According to r2SCAN (on a learned potential's structures, which DFT didn't relax again where its forces were small, with any size correction from that potential's own relaxations), KBaCa2Sb2F (space group I4mm) has a Ca migration energy Em (vacancy mechanism) of 0.48 eV.
At the rev-vdW-DF2 level, a 2D slab of MoTe₂ (molybdenum ditelluride) (parallel-stacked bilayer, Te on top of Mo) shows a theoretical direct band gap of 1.042 eV.
According to rev-vdW-DF2, Sr2Bi2IBr (space group P4/nmm) has a ρ_calc of 6.60 g/cm3, an E_hull (compound itself excluded from the hull) of 7 meV/atom and an electronic DOS g(EF) of 0.17 per eV per atom.
At the DFT (PBEsol) level, TiAl (titanium aluminide) (space group No. 164) shows a θD from elastic constants of 530.7 K.
According to PBEsol+DMFT at 600 K, paramagnetic, TiCo₂Ni intermetallic (space group No. 123) (kelvin: 600) has a DMFT gap in the paramagnetic phase of 0.0 eV.
At the DFT (r2SCAN) level, Sm2O2S (space group P-3m1) (remark: 4f moments left out) shows a net spin moment of 0.00 μB per atom.
According to a model fitted to full electron-phonon transport (PBEsol, on bands fitted to HSE06's), RbInO₂ (rubidium indium oxide) (space group No. 166) (carriers: electrons) has a maximum n-type power factor (direction-averaged, from a model fitted to full matrix elements) of 3.0 μW/(cm K²).
At the DFT (LDA) level, In4P3As (space group I-42m) (remark: without LO-TO splitting) shows a maximum zone-center phonon frequency (no LO-TO splitting) of 335 1/cm.
At the revPBE level, Cu₂TeSe (space group No. 187) ((0001) in-plane biaxial strain of -3%) shows a lowest zone-center optical phonon frequency (negative if imaginary) of 97.58 1/cm.
According to DFT (r2SCAN), Ba₂Pt intermetallic (space group No. 62) (spin-unpolarized) has a ρ_calc of 6.34 g/cm3, a cohesive energy Ec of 3.94 eV/atom and an electronic DOS g(EF) of 0.525 per eV per atom.
At the the study of a defect (r2SCAN+rVV10, against HSE06's band edges) level, interstitial H (Hᵢ) in CsRbS₂ (cesium rubidium sulfide) (space group No. 59) shows a defect formation enthalpy at mid-gap EF under the growth conditions most favourable to the defect of 0.88 eV.
At the HSE06@PBE level, ZnSiN₂ (zinc silicon nitride) (space group No. 156) ((0001) biaxial strain, ε∥ = +2%, ε⊥ = 0) shows a theoretical direct band gap of 2.018 eV.
At the PET-OMAD-S (machine-learned potential) level, Al₂GaPSb₂ (space group No. 156) shows a lowest zone-center optical phonon frequency (negative if imaginary) of 41.47 1/cm.
According to DFT (r2SCAN), MoSi2-type Al₂Fe (space group No. 139) has a ρ_calc of 4.81 g/cm3, an E_hull (compound itself excluded from the hull) of -33 meV/atom, a cohesive energy Ec of 4.21 eV/atom and an electronic DOS g(EF) of 0.01 per eV per atom.
According to the Wannier-Mott model (on r2SCAN's masses and permittivity), Li2Ba4Cd3P6 (space group Cmcm) has an exciton Bohr radius (Wannier-Mott model) of 16.1 angstrom and a Wannier-Mott exciton binding energy of 0.047 eV.
According to DFT (PBE), Rb3PdH3 (space group P4/mmm) has a theoretical minimum vertical gap between the valence and conduction bands of 1.58 eV.
According to DFT (PBE), CuCl9 (space group R-3) has a net spin moment of 0.00 μB per atom.
At the DD-r2SCANH with spin-orbit coupling level, wolframite-type scandium tantalate shows an energy by which the lowest direct gap exceeds the band gap with the DD-r2SCANH functional of 0.00 eV.
According to DFT (r2SCAN), HgSnF6 (space group R-3) has a volume per atom of 15.2 Å3/atom.
At the DFT (LDA) level, AlB2-type LuB2 (space group P6/mmm) shows a lowest zone-center optical phonon frequency (negative if imaginary) of 370.1 1/cm.
According to r2SCAN+rVV10, Sr₂La₂Lu₄O₁₁ (strontium lanthanum lutetium oxide) (space group No. 1) has a volume per atom of 15.5 Å3/atom.
According to DFT (PBE), Ba₂Zn₃Se (barium zinc selenide) (space group No. 166) has a formation energy from the elements of -0.73 eV/atom.
At the PBEsol, from the optical spectrum level, Dy₃Sc₂S₆ (dysprosium scandium sulfide) (space group No. 12) (wavelength: 555, thickness: 200) shows an ωp,intra of 4.39 eV.
According to DFT (r2SCAN), Ba₅Ac₂Nb₁₆O₄₀ (barium actinium niobium oxide) (space group No. 10) (wavelength: 555, thickness: 200) has a CIELAB yellow-blue coordinate b* of 3, a CIE 1976 a,b chroma of 8, a solar absorptivity of a planar surface of 69 %, a T_vis (daylight, 200 nm thick film) of 3 %, a width of the hyperbolic energy window of 0.00 eV and a reflectivity difference ΔR between polarisations at λ = 555 nm of 10 points.
According to r2SCAN+D3(BJ)-ATM, Ga₃InN₃As (space group No. 38) has a theoretical electronic band gap of 0.00 eV.
At the RPBE level, NaNCSe (space group No. 160) shows a volume per atom of 25.5 Å3/atom.
At the DFT (PBEsol) level, AlIn₂N₂Sb (space group No. 119) shows a volume per atom of 18.2 Å3/atom.
According to rSCAN, LiIrIn₂ intermetallic (space group No. 225) has a density of states within about 0.2 eV of the Fermi energy of 0.348 states/eV per atom and an average Fermi velocity of 9.399 10⁵ m/s.
At the DFT (r2SCAN) level, Lu₂MnFeO₆ (lutetium manganese iron oxide) (space group No. 14) shows a ρ_calc of 8.49 g/cm3 and a cohesive energy Ec of 6.24 eV/atom.
At the r2SCAN+U+rVV10 level, WF₃ (tungsten trifluoride) (space group No. 12) shows a net spin moment of 0.00 μB per atom.
According to PET-OMat-S (machine-learned potential), TiAgCoAl (space group Pmmm) (remark: without LO-TO splitting) has a maximum zone-center phonon frequency (no LO-TO splitting) of 337 1/cm.
At the DFT (PBEsol) level, AuGa2 (space group Fm-3m) (remark: doubtful) shows an electron-phonon coupling constant λ of 0.520. When AuGa2 (Fm-3m) is measured, the electron–phonon coupling constant is 0.442 (fluorite, single crystal, by McMillan's formula, from measured Tc, assuming mu* = 0.1).